Simulation summary

glassy La40O60, Zr on the La site, site average | HSE06 (remark: this method missed its lab check; a learned potential made the glass; only 1 of 5 sites gave a value) | vertical CTL (-1 → 0) vs. VBM 3.15 eV | vertical defect level below E_c, charge state -1 to 0 1.66 eV
glassy Al42.86N14.29O42.86, F on the O site, site average | HSE06 (remark: this method missed its lab check in oxides; a learned potential made the glass; only 1 of 6 sites gave a value) | vertical CTL (-1 → 0) vs. VBM 1.91 eV | vertical defect level below E_c, charge state -1 to 0 2.05 eV
glassy Hf16.67O66.67Si16.67, Nb on the Si site, site average | HSE06 (remark: this method missed its lab check; a learned potential made the glass; only 3 of 6 sites gave a value; often inside a band) | vertical CTL (0 → -1) vs. VBM 6.20 eV | vertical defect level below E_c, charge state 0 to -1 -0.26 eV
glassy O66.67Si33.33, O vacancy, site average | HSE06 (remark: this method missed its lab check; a learned potential made the glass; HSE06 spreads holes too much in silica; only 5 of 12 sites gave a value) | vertical CTL (-1 → -2) vs. VBM 8.86 eV | vertical defect level below E_c, charge state -1 to -2 -1.37 eV